HSE06 hybrid DFT gives Ag8BSe6 [Pmn21] a theoretical bandgap of 0.0 eV. r2SCAN meta-GGA predicts that TaCr4Al [F-43m] has a theoretical bandgap of 0.0 eV. In the lab, PtSi (Pnma) shows a band gap of 0 eV (B31, a metal, no gap). r2SCAN meta-GGA gives orthorhombic PtSi [Pnma] a theoretical bandgap of 0.0 eV. r2SCAN meta-GGA predicts that Sr5(BO3)3F [Pnma] has a theoretical bandgap of 4.9 eV.